Computed values

At the GFN1-xTB (tight binding) level, trigonal SiGe (P3m1) shows a unit-cell volume of 184.8 Å³ and a number of formula units Z of 4.

At the TPSS level, trigonal TiMoGe (P3m1) shows a volume of the conventional unit cell (3 atoms) of 49.23 Å³.

According to N12, monoclinic ScCuSTe (C2/m) has a unit cell volume of 334.2 Å³ and a number of atoms in the cell of 16.

At the LDA level, monoclinic GeC<sub>7</sub> (Cm) shows a cell volume (16 atoms) of 113.2 Å³ and a volume per atom of 7.077 Å³.

According to r2SCAN+D4, Bi2AlS2Br5 (P-1) has a volume of the unit cell of 670.8 Å³, a number of atoms in the cell of 20 and a volume per atom of 33.54 Å³.

According to PBE, monoclinic Hf<sub>3</sub>Si<sub>3</sub>N<sub>8</sub> (Pm) has a volume of the conventional unit cell (Z = 1) of 190.4 Å³.

At the r2SCAN level, trigonal GaAl<sub>2</sub>Sb<sub>3</sub> (P31m) shows a cell volume V of 351.1 Å³ and a number of formula units Z of 2.

At the r2SCAN+SOC level, tetragonal Rh<sub>4</sub>Zn<sub>3</sub>Sn (I4/mmm) shows a volume of the conventional unit cell of 225.3 Å³ and a number of formula units Z of 2.

At the r2SCAN level, Cs2Te (Pnma) shows a volume of the conventional unit cell of 638.5 Å³ and a number of formula units Z of 4.

According to r2SCAN+rVV10, monoclinic ordered Cs<sub>0.5</sub>K<sub>0.5</sub>TlBr<sub>2</sub> (P2/m) has a unit cell volume (8 atoms) of 309.0 Å³.

According to PET-OMAD-S (machine-learned potential), high cristobalite (SiO<sub>2</sub>) has a cell volume V of 411.3 Å³, a number of atoms in the cell of 24 and a volume per atom of 17.14 Å³.

According to revPBE+D3, tetragonal Rb<sub>2</sub>Cu<sub>2</sub>TiS<sub>4</sub> (P4<sub>2</sub>/mcm) has a unit-cell volume (Z = 2) of 396.9 Å³.

At the HSE06 level, cubic K<sub>3</sub>NaF<sub>4</sub> (Pm-3m) shows a cell volume of 144.0 Å³ and a number of formula units Z of 1.

At the EAM (force field) level, L12 AgAu3 (Pm-3m) shows a conventional cell volume (Z = 1) of 67.21 Å³.

At the vdW-DF-cx level, triclinic AsTeSe<sub>2</sub> (P1) shows a unit-cell volume (8 atoms) of 226.6 Å³.

According to SCAN+rVV10, hexagonal Mg<sub>4</sub>IrPtSi<sub>2</sub> (P-6m2) has a cell volume V of 130.6 Å³ and a number of atoms in the cell of 8.

According to PBEsol, tetragonal YGa<sub>2</sub> (I4<sub>1</sub>/amd) has a conventional cell volume (Z = 4) of 244.0 Å³.

At the r2SCAN+rVV10 level, monoclinic Pd<sub>2</sub>IBrCl<sub>2</sub> (Pc) shows a conventional cell volume of 307.9 Å³, a number of formula units Z of 2 and a volume per atom of 25.66 Å³.

At the PBEsol level, orthorhombic GaAlPAs (Pmm2) shows a unit-cell volume of 86.03 Å³ and a number of formula units Z of 1.

At the r2SCAN+D3(BJ)-ATM level, orthorhombic Na<sub>3</sub>VS<sub>2</sub>Se<sub>2</sub> (Cmm2) shows a unit-cell volume (Z = 2) of 643.7 Å³.

At the r2SCAN+rVV10 level, monoclinic SiMnSe<sub>4</sub> (C2/m) shows a unit-cell volume (Z = 2) of 257.2 Å³.

According to PBE, tetragonal EuCo<sub>2</sub>P<sub>2</sub> (I4/mmm) has a unit cell volume of 154.5 Å³ and a number of atoms in the cell of 10.

At the vdW-DF3-opt2 level, orthorhombic NaOsO<sub>3</sub> (Pnma) shows a unit cell volume of 216.4 Å³ and a number of formula units Z of 4.

At the SCAN level, TlRbHgTe (F-43m) shows a unit cell volume (Z = 4) of 568.6 Å³.

According to r2SCAN, TiAlRu2 (P4/mmm) has a cell volume of 55.52 Å³, a number of atoms in the cell of 4 and a volume per atom of 13.88 Å³.

At the r2SCAN level, tetragonal Sn<sub>3</sub>Si<sub>2</sub>C (I-4m2) shows a unit-cell volume of 278.7 Å³ and a number of atoms in the cell of 12.

At the r2SCAN level, LaScS2 (P4/mmm) shows a conventional cell volume of 89.08 Å³, a number of atoms in the cell of 4 and a volume per atom of 22.27 Å³.

According to r2SCAN+rVV10, tetragonal MnTe (P4/nmm) has a conventional cell volume (Z = 2) of 115.1 Å³.

According to PET-OMat-S (machine-learned potential), VZn2Ga (C2/m) has a conventional cell volume (8 atoms) of 113.7 Å³ and a volume per atom of 14.21 Å³.

According to r2SCAN+rVV10, triclinic C<sub>19</sub>H<sub>11</sub>BrN<sub>2</sub>O<sub>3</sub> (P-1) has a unit cell volume of 797.0 Å³ and a number of atoms in the cell of 72.

According to r2SCAN, MgSc2N (P63/mmc) has a unit cell volume of 143.1 Å³ and a number of formula units Z of 2.

According to r2SCAN, hexagonal MgPt<sub>2</sub>Zn<sub>3</sub> (P6/mmm) has a cell volume of 299.0 Å³ and a number of formula units Z of 3.